Computed values

Within PBE+U, Cr$_{2}$Bi$_{2}$O$_{7}$ [Fd-3m] is found to have a largest local spin magnetic moment μ$_{spin}$ of 3.730 Bohr magnetons. The (112) face of MoSi2-type Ni$_{2}$Ta (without spin polarization) was studied in PBE, where its vacuum work function equals 3.85 eV. Within r2SCAN, IrLaGe$_{2}$ [Cmcm] is found to have a Drude plasma frequency calculated with r2SCAN of 4.61 eV, a r2SCAN square-wire resistivity ρ (w = 8 nm, T = 300 K) of 31.0 μΩ cm, a phonon contribution to the resistivity at 77 K (Ziman formula, r2SCAN meta-GGA) of 6.28 μΩ cm, a temperature coefficient of the phonon-limited resistivity at room temperature in r2SCAN of 0.35 % per K, a Drude relaxation time at room temperature (r2SCAN) of 7.0 fs and a resistivity anisotropy ρ$_{max}$/ρ$_{min}$ of 5.46. Within r2SCAN, Lu$_{2}$RbF$_{7}$ [Cmmm] is found to have a density of 5.77 g/cm^3, an energy relative to competing phases of 5 meV per atom and a cohesive energy (E$_{coh}$) of 5.69 eV/atom.